- RbC4N5 in P21/c: DFT-r2SCAN rms vibrational amplitude of rubidium along a single axis at T = 298 K 0.182 Å, rms vibrational amplitude of carbon along a single axis at T = 298 K 0.180 Å, rms vibrational amplitude of nitrogen along a single axis at T = 298 K 0.208 Å
- Gd$_2$OSeF$_2$ in P6$_3$/m: DFT-r2SCAN rms vibrational amplitude of gadolinium along a single axis at T = 298 K 0.070 Å, rms vibrational amplitude of oxygen along a single axis at T = 298 K 0.077 Å, rms vibrational amplitude of selenium along a single axis at T = 298 K 0.080 Å, rms vibrational amplitude of fluorine along a single axis at T = 298 K 0.091 Å